Formula; Symmetry; Method; Real permittivity ε′ at 633 nm; Imaginary relative permittivity (2nk) at 633 nm
Sr4Ni3Bi8; P-4m2; r²SCAN+rVV10; -5.8; 6.6